Bi(0001) on KMgF3(110) (cubic perovskite structure) was studied in r2SCAN+rVV10 with HSE06 band edges, where its electron Schottky barrier equals 3.81 eV.